Simulation summary

CoPd<sub>3</sub> in Cmmm by LDA+SOC (remark: another spin order may be lower) => magnetic moment per formula unit 2.93 μB
NaCuSe<sub>2</sub> in Pnnm by r²SCAN => total magnetic moment per formula unit 0.00 μB
LiOH·3H<sub>2</sub>O in P1 by r2SCAN+rVV10 => magnetic moment 0.00 μB per formula unit
CuZn(SO<sub>4</sub>)<sub>2</sub> in P2<sub>1</sub>/c by r2SCAN+U => magnetic moment 0.00 μB/formula unit
CoZn2Sn in P42/mnm by r2SCAN+rVV10 => net magnetic moment 0.00 μB per formula unit
Ta<sub>55</sub>Sb<sub>8</sub>Se<sub>10</sub> in I4/mmm by r²SCAN => magnetic moment 0.00 μB/formula unit
ScFeIn<sub>2</sub> in Cmcm by r²SCAN => magnetic moment 2.17 μB/formula unit
FeN in Fm-3m by GGA-PBE (remark: not the ground state; doubtful) => net magnetic moment 2.12 μB/formula unit